First-principles data

In experiments on MnO2 (I4/m), the band gap is 1.3 eV (α). With G0W0@r2SCAN, we obtain for MnO2 (I4/m) (start: r²SCAN) a fundamental gap from single-shot GW on top of r²SCAN of 2.21 eV, a spin-conserving E$_g$^dir (G0W0/r²SCAN) of 2.37 eV, an energy separation between spin-up and spin-down conduction band edges from one-shot GW on r2SCAN of 0.00 eV and a valence band edge spin splitting (G0W0 on r2SCAN) of 0.00 eV.